Computed values

crystal; method; remark; result
Pd₂In₃ alloyed with Co at 2 of 8 Pd positions; DFT (r2SCAN); it fails the test of stability; "excess volume relative to the pure elements -8.72 %; formation energy relative to the pure elements -0.3919 eV/atom; E(compound) − E(competing phases) 0.0548 eV/atom"
Pt7Zn12; DFT (r2SCAN); -; "excess volume relative to the pure elements -0.80 %; formation energy relative to the pure elements -992.9 kJ/mol; E(compound) − E(competing phases) -138.7 kJ/mol"
CuSn with 3/10 of the Cu sublattice occupied by Au and 2/10 of the Sn sublattice by Ga; DFT (r2SCAN); -; "excess volume relative to the pure elements -2.78 %; formation energy relative to the pure elements -0.0961 eV/atom; E(compound) − E(competing phases) 0.030 eV/atom"
AuIn2 with Pd on 3 of 7 Au sites; DFT (r2SCAN); -; "excess volume relative to the pure elements -0.945 %; formation energy relative to the pure elements -0.394 eV/atom; E(compound) − E(competing phases) -0.0033 eV/atom"
Cu₉Al₄ alloyed with Ni at 9 of 36 Cu positions; DFT (r2SCAN); -; "excess volume relative to the pure elements -4.87 %; formation energy relative to the pure elements -0.305 eV/atom; E(compound) − E(competing phases) 0.038 eV/atom"
Cu₅Sn₄ with 7/15 of the Cu sublattice occupied by Pt and 1/12 of the Sn sublattice by Al; DFT (r2SCAN); -; "excess volume relative to the pure elements -6.26 %; formation energy relative to the pure elements -0.3804 eV/atom; E(compound) − E(competing phases) 0.0428 eV/atom"
CuGa₂ alloyed with Sb at 3 of 14 Ga positions; DFT (r2SCAN); it fails the test of stability; "excess volume relative to the pure elements -6.65 %; formation energy relative to the pure elements 0.0173 eV/atom; E(compound) − E(competing phases) 0.16 eV/atom"
Ni3Sn with Fe on 7 of 18 Ni sites and Ga on 1 of 6 Sn sites; DFT (r2SCAN); it fails the test of stability; "excess volume relative to the pure elements -12.4 %; formation energy relative to the pure elements -0.0815 eV/atom; E(compound) − E(competing phases) 0.11 eV/atom"
compound PtIn₂; DFT (r2SCAN); -; "excess volume relative to the pure elements -3.24 %; formation energy relative to the pure elements -175.98 kJ/mol; E(compound) − E(competing phases) -14.52 kJ/mol"
compound Ag₉In₄; DFT (r2SCAN); -; "excess volume relative to the pure elements -6.21 %; formation energy relative to the pure elements -70.3 kJ/mol; E(compound) − E(competing phases) -18.3 kJ/mol; modulus of elasticity 99.800 GPa; inverse volume compressibility 88.3 GPa; G 38.0 GPa"
CoAl alloyed with Pt at 5 of 10 Co positions; DFT (r2SCAN); -; "excess volume relative to the pure elements -9.42 %; formation energy relative to the pure elements -0.806 eV/atom; E(compound) − E(competing phases) 0.020 eV/atom"
Cu₃Sb alloyed with Bi at 2 of 6 Sb positions; DFT (r2SCAN); -; "excess volume relative to the pure elements -10.3 %; formation energy relative to the pure elements 0.135 eV/atom; E(compound) − E(competing phases) 0.13 eV/atom"
Ag₃Sn alloyed with Cu at 4 of 18 Ag positions; DFT (r2SCAN); -; "excess volume relative to the pure elements -5.66 %; formation energy relative to the pure elements 0.0267 eV/atom; E(compound) − E(competing phases) 0.049 eV/atom"
AgIn2 with Pb on 4 of 16 In sites; DFT (r2SCAN); -; "excess volume relative to the pure elements -2.96 %; formation energy relative to the pure elements -0.0168 eV/atom; E(compound) − E(competing phases) 0.022 eV/atom"
NiAl with 4/10 of the Ni sublattice occupied by Au and 3/10 of the Al sublattice by In; DFT (r2SCAN); it fails the test of stability; "excess volume relative to the pure elements -10.1 %; formation energy relative to the pure elements -0.361 eV/atom; E(compound) − E(competing phases) 0.17 eV/atom"
Cu9In4 with Zn on 11 of 36 Cu sites and Sb on 6 of 16 In sites; DFT (r2SCAN); it fails the test of stability; "excess volume relative to the pure elements -6.06 %; formation energy relative to the pure elements 0.0499 eV/atom; E(compound) − E(competing phases) 0.1628 eV/atom"
CuSn alloyed with Zn at 5 of 10 Sn positions; DFT (r2SCAN); it fails the test of stability; "excess volume relative to the pure elements -0.860 %; formation energy relative to the pure elements 0.0428 eV/atom; E(compound) − E(competing phases) 0.12 eV/atom"
Ag5Zn8 with In on 2 of 16 Zn sites; DFT (r2SCAN); -; "excess volume relative to the pure elements -2.12 %; formation energy relative to the pure elements -0.0165 eV/atom; E(compound) − E(competing phases) 0.021 eV/atom"
Ag₉In₄ with 4/36 of the Ag sublattice occupied by Au and 3/16 of the In sublattice by Sb; DFT (r2SCAN); it fails the test of stability; "excess volume relative to the pure elements -5.70 %; formation energy relative to the pure elements -0.0445 eV/atom; E(compound) − E(competing phases) 0.063 eV/atom"
Cu3Sn with Ni on 6 of 30 Cu sites and Ga on 2 of 10 Sn sites; DFT (r2SCAN); -; "excess volume relative to the pure elements -10.59 %; formation energy relative to the pure elements -0.0558 eV/atom; E(compound) − E(competing phases) 0.0521 eV/atom"
Pd8Al21 with Co on 2 of 16 Pd sites and Zn on 21 of 42 Al sites; DFT (r2SCAN); it fails the test of stability; "excess volume relative to the pure elements -1.28 %; formation energy relative to the pure elements -0.444 eV/atom; E(compound) − E(competing phases) 0.072 eV/atom"
Co2Al9 with Sn on 2 of 18 Al sites; DFT (r2SCAN); it fails the test of stability; "excess volume relative to the pure elements -4.27 %; formation energy relative to the pure elements -0.2260 eV/atom; E(compound) − E(competing phases) 0.0570 eV/atom"
compound Cu₅Sn₄; DFT (r2SCAN); -; "excess volume relative to the pure elements -6.04 %; formation energy relative to the pure elements -25.38 kJ/mol; E(compound) − E(competing phases) 14.4 kJ/mol; modulus of elasticity 112 GPa; inverse volume compressibility 95 GPa; G 43 GPa"
compound AuGa; DFT (r2SCAN); -; "excess volume relative to the pure elements -3.50 %; formation energy relative to the pure elements -42.2 kJ/mol; E(compound) − E(competing phases) -7.2 kJ/mol"
Ag₉In₄ alloyed with Cu at 7 of 36 Ag positions; DFT (r2SCAN); -; "excess volume relative to the pure elements -6.86 %; formation energy relative to the pure elements -0.0373 eV/atom; E(compound) − E(competing phases) 0.016 eV/atom"
Ni₃In alloyed with Zn at 2 of 6 In positions; DFT (r2SCAN); -; "excess volume relative to the pure elements -9.82 %; formation energy relative to the pure elements -0.0564 eV/atom; E(compound) − E(competing phases) 0.060 eV/atom"
Ag3In; DFT (r2SCAN); -; "excess volume relative to the pure elements -6.12 %; formation energy relative to the pure elements -15.88 kJ/mol; E(compound) − E(competing phases) 1.72 kJ/mol; modulus of elasticity 61.100 GPa; inverse volume compressibility 91.4 GPa; G 22.0 GPa"
CuAl alloyed with Zn at 5 of 10 Al positions; DFT (r2SCAN); -; "excess volume relative to the pure elements 1.29 %; formation energy relative to the pure elements -0.1720 eV/atom; E(compound) − E(competing phases) 0.0179 eV/atom"
compound Pd₂Al₃; DFT (r2SCAN); -; "excess volume relative to the pure elements 2.44 %; formation energy relative to the pure elements -390.70 kJ/mol; E(compound) − E(competing phases) -20.60 kJ/mol; modulus of elasticity 188.800 GPa; inverse volume compressibility 141.4 GPa; G 73.9 GPa"
PtAl with 4/12 of the Pt sublattice occupied by Ag and 6/12 of the Al sublattice by Ga; DFT (r2SCAN); it fails the test of stability; "excess volume relative to the pure elements -8.72 %; formation energy relative to the pure elements -0.633 eV/atom; E(compound) − E(competing phases) 0.10 eV/atom"
AuSn alloyed with In at 4 of 10 Sn positions; DFT (r2SCAN); -; "excess volume relative to the pure elements 1.21 %; formation energy relative to the pure elements -0.239 eV/atom; E(compound) − E(competing phases) -0.023 eV/atom"
Pt5Al3 with Fe on 6 of 20 Pt sites and Zn on 5 of 12 Al sites; DFT (r2SCAN); it fails the test of stability; "excess volume relative to the pure elements -3.94 %; formation energy relative to the pure elements -0.617 eV/atom; E(compound) − E(competing phases) 0.11 eV/atom"